DFT results

C13H10N4Te5 (C2)
functional: RS-DDH
calculated VBM–CBM gap: 2.4 eV

HfNi4Sn intermetallic (F-43m, #216)
functional: r2SCAN meta-GGA
calculated VBM–CBM gap: 0.0 eV

PbNpF6 (Fm-3m)
functional: r2SCAN+U
calculated VBM–CBM gap: 2.9 eV

manganese disilicide, (001)-cut slab, thickness ≈ 15 Å
functional: DFT (PBEsol)
calculated VBM–CBM gap: 0.0 eV

magnesium iron vanadium oxide (Mg3Fe4V6O24) (P-1, #2)
functional: HSE06 hybrid DFT
calculated VBM–CBM gap: 3.7 eV

ScAlN2 (R-3m), -2.4% uniaxial strain along [11-20], other dimensions held
functional: GLLB-SC
calculated VBM–CBM gap: 2.2 eV

AgCu4Al2 (I4/mmm), (100) surface, 4.5 Å film
functional: HISS
calculated VBM–CBM gap: 0.0 eV

vanadium tantalum niobium carbide (VTa3Nb2C6) (P3m1, #156), in the HfTa3Nb2C6 lattice
functional: HSE06 hybrid DFT
calculated VBM–CBM gap: 0.0 eV

AuVI6 (C2/m)
functional: HSE06 hybrid DFT
calculated VBM–CBM gap: 0.1 eV

Pb2TeS (R-3m, #166)
functional: HSE06 hybrid DFT
calculated VBM–CBM gap: 1.0 eV

NiPdAl (P4/nbm), 2 + 2 superlattice
functional: HSE12s
calculated VBM–CBM gap: 0.0 eV

nickel gallium germanide (Ni4GaGe3) (P21/m, #11)
functional: r2SCAN meta-GGA
calculated VBM–CBM gap: 0.0 eV

potassium yttrium magnesium selenide (KYMgSe3) (Cmcm, #63)
functional: HSE06 hybrid DFT
calculated VBM–CBM gap: 3.3 eV

C5H8O3 (C2/c, #15)
functional: HSE06 hybrid DFT
calculated VBM–CBM gap: 8.0 eV

Bi2AsSe (10-10) (R-3m, #166), 10.6 Å thick film
functional: HISS
calculated VBM–CBM gap: 0.0 eV

PdS2Cl6 (P-1, #2)
functional: r2SCAN+rVV10
calculated VBM–CBM gap: 1.7 eV

barium iron rhodium oxide (Ba3FeRhO6) (R-3c, #167)
functional: HSE06 hybrid DFT
calculated VBM–CBM gap: 3.0 eV

rubidium sodium rhodium fluoride (Rb2NaRhF6) (Fm-3m, #225)
functional: HSE06@PBE
calculated VBM–CBM gap: 4.4 eV

PbGe5SiC (Pmm2, #25)
functional: HSE06 hybrid DFT
calculated VBM–CBM gap: 0.0 eV

gallium vanadium selenide (GaVSe3) (P21/m, #11)
functional: HSE06 hybrid DFT
calculated VBM–CBM gap: 1.4 eV

Ta2Pd3Ru3Si4 (I4/mmm)
functional: HSE06 hybrid DFT
calculated VBM–CBM gap: 0.0 eV

cadmium tin zinc oxide (Cd3Sn2ZnO6) (C2, #5)
functional: HSE06 hybrid DFT
calculated VBM–CBM gap: 2.2 eV

TiSn intermetallic (Pnma, #62)
functional: HSE06 hybrid DFT
calculated VBM–CBM gap: 0.0 eV

Cu2Zn0.5Mg0.5SiS4 (Pmn21, #31), random substitutional alloy
functional: HSE06 hybrid DFT
calculated VBM–CBM gap: 2.8 eV

Ta2CuLaO7Br (P4/mmm, #123)
functional: HSE06 hybrid DFT
calculated VBM–CBM gap: 2.1 eV

LaAlSn intermetallic (P-6m2, #187)
functional: SCAN
calculated VBM–CBM gap: 0.0 eV

rubidium lithium indium arsenide (Rb2LiInAs2) (Ibam, #72)
functional: HSE06 hybrid DFT
calculated VBM–CBM gap: 1.4 eV

strontium lanthanum aluminum oxide (Sr2LaAl2O7) (I4/mmm, #139)
functional: HSE06 hybrid DFT
calculated VBM–CBM gap: 0.0 eV

C14H23NOSi (P-1, #2)
functional: HSE06 hybrid DFT
calculated VBM–CBM gap: 6.5 eV

nickel palladium telluride (NiPd2Te6) (P-31m, #162)
functional: HSE06 hybrid DFT
calculated VBM–CBM gap: 0.0 eV

germanium tetrafluoride (C2/c, #15)
functional: HSE06+D3
calculated VBM–CBM gap: 8.3 eV

C6H6O7 (P212121, #19), pressure: 2 GPa
functional: DD-r2SCANH
calculated VBM–CBM gap: 8.7 eV